Fe₇Nb₆ μ phase
functional: HSE
remark: other calculations of this phase find no net moment
total magnetic moment: 16.83 μB/formula unit

K2PuF6 (space group Immm)
functional: r2SCAN+U
total magnetic moment: 4.00 μB/formula unit

Ag5AuAl4Si4O18 (space group I41/amd)
functional: r²SCAN
total magnetic moment: 0.00 μB/formula unit

SrZn2N2 (space group Pnma)
functional: HSE
total magnetic moment: 0.00 μB/formula unit

rorisite (CaClF) (space group P4/nmm)
functional: r2SCAN+rVV10
total magnetic moment: 0.00 μB/formula unit

Ir₄CoLa₂As₃ (space group P-4m2)
functional: r²SCAN
total magnetic moment: 2.52 μB/formula unit

SbPO₄ (space group P2₁/m)
functional: vdW-DF3-opt2
total magnetic moment: 0.00 μB/formula unit

IrBiKO₆ (space group Imm2)
functional: r²SCAN
total magnetic moment: 0.00 μB/formula unit

FeNi3Pt12 (space group P4/mmm)
functional: r²SCAN
total magnetic moment: 9.58 μB/formula unit

CaNi4O8 (space group R-3m)
functional: rev-vdW-DF2
remark: other calculations of this phase find no net moment
total magnetic moment: 1.86 μB/formula unit

CoIr₂Fe (space group P4/mmm)
functional: GGA-PBEsol
remark: other calculations of this phase find no net moment
total magnetic moment: 2.79 μB/formula unit

NiCdO₂ (space group R-3m)
functional: r²SCAN
total magnetic moment: 0.00 μB/formula unit